Computed values

BiInO4 in Cmmm / r2SCAN meta-GGA / ΔE_f: -1.30 eV per atom
YZnPTe in #166 / vdW-DF-C09 (remark: doubtful: it includes the strain energy of another functional's geometry) / ΔE_f: -0.87 eV per atom
ThMo6Se8 in #148 / r2SCAN+rVV10 / ΔE_f: -0.86 eV per atom
Cr2RhPt9 in #123 / r2SCAN meta-GGA / ΔE_f: -0.23 eV per atom